{"compound": "BiGaO3", "space_group": "Pmc21, No. 26", "method": "r2SCAN", "largest squared coupling factor of the longitudinal thickness mode [%]": 22.2, "maximum longitudinal piezoelectric coefficient d33 [pC/N]": 34.6, "largest e33 over all crystal orientations [C/m2]": 4.63, "maximum e31,f [C/m2]": 3.64, "maximum piezoelectric voltage constant g33 [mV m/N]": 108.1, "hydrostatic piezoelectric coefficient dh [pC/N]": 19.6}